Task: estimate the r²SCAN+rVV10 result for Rb₂LaCeTe₄ in P2/m, #10.
Answer: net magnetic moment μ 0.0 Bohr magnetons per atom

Task: estimate the r2SCAN meta-GGA result for Ca₂ZnRuO₆ in C2/m, #12.
Answer: Zn 3d PDOS per atom integrated over occupied states 9.9, Zn 3d-band center vs. EF (occupied states) -4.83 eV, Ru 4d PDOS per atom integrated over occupied states 5.4, Ru 4d-band center vs. EF (occupied states) -4.85 eV, O 2p PDOS per atom integrated over occupied states 5.1 and O 2p-band center vs. EF (occupied states) -2.85 eV

Task: estimate the r2SCAN meta-GGA result for the (100) surface of Cu2CdSnSe2S2 in Fmm2 (ending in CdSnS2 over Cu2Se2 and, on the other side, ending in Cu2Se2 over CdSnS2).
Answer: γ_avg 0.47 J m⁻² and mean tensile surface stress τ (in-plane average) 0.7 N/m

Task: estimate the r²SCAN+U+rVV10 result for a (001)-oriented surface of popovite (Cu₅O₂(AsO₄)₂).
Answer: surface energy per unit area 0.9 J m⁻²

Q: What does r²SCAN+SOC give for electrons in AgZn2AlS4 in I-42m?
A: The maximum power factor per unit relaxation time (PF/τ) at 300 K is 1.9 ×10¹⁰ W/(m K² s), the maximum power factor per unit relaxation time (PF/τ) at 600 K is 5.2 ×10¹⁰ W/(m K² s) and the maximum power factor per unit relaxation time (PF/τ) at 900 K is 9.3 ×10¹⁰ W/(m K² s).

Task: estimate the r²SCAN+U+rVV10 result for Ni₂MnCl₆ in C2/m, #12.
Answer: effective hole mass parallel to b 0.89 m_e and hole effective mass at 25° from [101] 41 m_e

Q: What does HSE06 hybrid DFT give for chalcopyrite CuGaTe₂(001) surface (terminated by a half layer of Te over CuGa, from the bulk band edges)?
A: The surface EA is 3.3 eV.

Q: What does r2SCAN meta-GGA give for the (110) surface of Mn2SnS4 in Cmmm (ending in half a plane of MnSn over 2 S)?
A: The computed surface gap is 0.17 eV.

Task: estimate the HSE06+D3 result for SiTe₂ in Ibam, #72.
Answer: volume per atom 36 Å³ per atom

Q: What does r²SCAN+rVV10 give for SrCeCuSe₂S in Cmcm, #63?
A: The S NQCC (absolute value) is 10.2 MHz and the highest nuclear quadrupole resonance frequency of sulfur is 5.57 MHz.

Q: What does DFT (PBEsol) give for NbNi₂Si₂ in I4/mmm, #139?
A: The D(E) averaged from about 0.2 eV below to about 0.2 eV above EF is 0.592 states/eV per atom, the arithmetic mean of the Voigt and Reuss shear moduli is 87.84 GPa, the Hill Young's modulus EH is 231.2 GPa, the C11 is 285.6 GPa, the C12 is 164.3 GPa and the C13 is 163.2 GPa.

Task: estimate the r²SCAN+rVV10 result for Ba₂GaGeAs in P2₁/m, #11.
Answer: Ge 4s-band center vs. EF (occupied states) -7.81 eV, Ge 4p PDOS per atom integrated over occupied states 3.5, Ge 4p-band center vs. EF (occupied states) -1.61 eV, As 4s PDOS per atom integrated over occupied states 1.7, As 4s-band center vs. EF (occupied states) -10.02 eV and As 4p PDOS per atom integrated over occupied states 4.6

Task: estimate the r2SCAN meta-GGA result for Mg2Ni2In in Immm.
Answer: density of electronic states at εF 0.43 per eV per atom

Task: estimate the r2SCAN meta-GGA result for MoRhP(111) surface in Pnma, #62.
Answer: surface energy per unit area 2.2 J m⁻²

Task: estimate the rev-vdW-DF2 result for TlBaPbBiAsF₅ in R3m, #160.
Answer: net magnetic moment μ 0.0 Bohr magnetons per atom

Q: What does r2SCAN meta-GGA give for Ir₅Pt₄ in I4/mmm, #139?
A: The volume per atom is 15 Å³ per atom.

Task: estimate the r²SCAN+SOC result for Pt₂CdZn in P4/mmm, #123 (remark: The undoped crystal's own electrons and holes change the coefficient by 10 μV/K or more up to 10²¹ per cm³ at 300 K, up to 10²¹ at 600 K and up to 10²¹ at 900 K, and the second set's often at heavier doping and lower temperature too. Those values hang on the overlap, and on giving electrons and holes the same relaxation time).
Answer: ni at 300 K 9.1e+21 cm^-3, ni at 600 K 9.1e+21 cm^-3 and ni at 900 K 9.2e+21 cm^-3

Task: estimate the LC-ωPBE result for NaCeP2Se6 in P21/c (on the r2SCAN+rVV10 structure).
Answer: computed band-gap energy 7.8 eV

Q: What does r2SCAN meta-GGA give for Ni2AgSn in F-43m?
A: The volume per atom is 15 Å³ per atom.

Q: What does r2SCAN meta-GGA give for NaAgIrF6 in P-31c?
A: The conduction-band effective mass is 14.00 m_e.

Task: estimate the r²SCAN+rVV10 result for C2H12F6N2Si in Pnnm.
Answer: electron DOS effective mass 1.2 m_e, effective DOS Nc (T = 300 K) 3.3e+19 cm^-3, energy separation between the two lowest conduction bands 0.51 eV, hole effective mass 27 m_e, hole DOS mass mdh 24 m_e and effective density of states in the valence band at 300 K 3e+21 cm^-3

Task: estimate the r2SCAN meta-GGA result for Tm₂CdPb₃(111) surface in Cmmm, #65.
Answer: workfunction 3.8 eV

Q: What does HSE06 hybrid DFT give for MgAl2Te4 in R-3m?
A: The computed band-gap energy is 1.4 eV.

Task: estimate the HSE06 hybrid DFT result for Y₄N₂Te₂S in C2/m, #12.
Answer: high-frequency relative permittivity 6.65, RI 2.58, linear birefringence 0.161, reflectance in the transparent region below the gap 0.195 and electronic polarisability 34.1 Å³ per formula unit